First-principles data

| compound | symmetry | theory | remark | result |
|---|---|---|---|---|
| gamma-aluminum hydride | - | GGA-PBEsol | - | unit cell volume 226.8 Å³; number of atoms in the cell 24; volume per atom 9.448 Å³ |
| Li₂MgSnSe₄ | I4̄, no. 82 | HSE | - | unit cell volume 413.5 Å³; number of formula units Z 2 |
| HgZn4Te5 | I-4m2 | HSE | - | unit cell volume 604.5 Å³; number of formula units Z 2; volume per atom 30.22 Å³ |
| Mg₈SiGe₃ | Pm3̄m, no. 221 | WC | - | unit cell volume 257.4 Å³; number of atoms in the cell 12; volume per atom 21.45 Å³ |
| Fr₃FeF₆ | Fm3̄m, no. 225 | r2SCAN+rVV10 | - | unit cell volume (40 atoms) 870.3 Å³ |
| TaNbC₂ | P6̄m2, no. 187 | r2SCAN+SOC | - | unit cell volume 52.36 Å³; number of formula units Z 1 |
| Mg₃Nb₂O₈ | R3̄m, no. 166 | SevenNet-l3i5 (machine-learned potential) | - | unit cell volume (hexagonal axes) 484.6 Å³; number of formula units Z 3; volume per atom 12.43 Å³ |
| MnP-type CrP | Pnma | GGA-PBE | - | unit cell volume (Z = 4) 96.89 Å³; volume per atom 12.11 Å³ |
| YAl₄GaN₆ | C2, no. 5 | GGA-PBE | - | unit cell volume 235.5 Å³; number of atoms in the cell 24; volume per atom 9.814 Å³ |
| NbVAu₁₀ | C2/m, no. 12 | optPBE-vdW | not the ground state | unit cell volume 433.6 Å³; number of atoms in the cell 24 |
| cesium peroxide | Cmce, no. 64 | r²SCAN | - | unit cell volume (16 atoms) 420.1 Å³; volume per atom 26.26 Å³ |
| Ti₄SnPN₂ | P6̄m2, no. 187 | HISS | - | unit cell volume 103.0 Å³; number of atoms in the cell 8 |
| Rb₃Cd₂MnF₉ | P3̄m1, no. 164 | r2SCAN+U | - | unit cell volume (15 atoms) 247.7 Å³ |
| Ta₅Rh | Cmmm, no. 65 | GGA-PBEsol | - | unit cell volume 202.3 Å³; number of formula units Z 2 |
| MgCoRuGe | F4̄3m, no. 216 | r²SCAN | - | unit cell volume 209.8 Å³; number of atoms in the cell 16 |
| zinc silicon nitride | I4̄2d, no. 122 | PET-MAD-S 1.6 (machine-learned potential) | - | unit cell volume (16 atoms) 163.7 Å³ |
| HgGe₂SnS₄ | Cmmm, no. 65 | r²SCAN | - | unit cell volume (Z = 2) 340.5 Å³ |
| Mn₃CdN | Pm3̄m, no. 221 | r²SCAN | - | unit cell volume 66.45 Å³; number of formula units Z 1; volume per atom 13.29 Å³ |
| Mg₅VO₆ | P3̄m1, no. 164 | r²SCAN | - | unit cell volume 112.4 Å³; number of formula units Z 1 |
| ZrNi₄S₄ | I4̄2m, no. 121 | MS1 | - | unit cell volume (Z = 2) 300.2 Å³ |
| NaGaIn₂Cl₆ | R3̄, no. 148 | HSE | - | unit cell volume (hexagonal axes) 802.0 Å³; number of atoms in the cell 30; volume per atom 26.73 Å³ |
| Na4Tl3InO8 | R-3m | r²SCAN | - | unit cell volume (hexagonal axes) 632.2 Å³; number of formula units Z 3 |
| TaVCN | Imm2, no. 44 | MACE-MPA-0 (machine-learned potential) | - | unit cell volume (Z = 2) 81.79 Å³ |
| InGaSe₂ | P6₃mc, no. 186 | PBE+D3(BJ) | - | unit cell volume 214.7 Å³; number of formula units Z 2 |
| Cu₇Sn₃ | C2/m, no. 12 | GGA-PBEsol | - | unit cell volume (20 atoms) 292.7 Å³ |
| Na₃Ag₂AuF₆ | C2/m, no. 12 | HSE | - | unit cell volume 383.7 Å³; number of formula units Z 2 |
| TiMoSi2 | P21/m | MACE-MPA-0 (machine-learned potential) | doubtful: it relaxed to a cell whose proportions differ from the given one's by over 8% | unit cell volume 115.2 Å³; number of formula units Z 2 |
| W₃MoO₁₂ | Amm2, no. 38 | GGA-PBE | - | unit cell volume 459.6 Å³; number of atoms in the cell 32; volume per atom 14.36 Å³ |
| Cs2PtF6 | P-3m1 | GGA-PBEsol | - | unit cell volume (Z = 1) 165.6 Å³; volume per atom 18.40 Å³ |
| ZrMnAs | I4/mmm, no. 139 | r²SCAN | - | unit cell volume 204.0 Å³; number of atoms in the cell 12; volume per atom 17.00 Å³ |
| NaGdS2 | R-3m | r²SCAN | - | unit cell volume (hexagonal axes) 278.2 Å³; number of atoms in the cell 12; volume per atom 23.18 Å³ |
| CuTiSn | P6₃mc, no. 186 | GGA-PBE | - | unit cell volume 102.4 Å³; number of formula units Z 2; volume per atom 17.06 Å³ |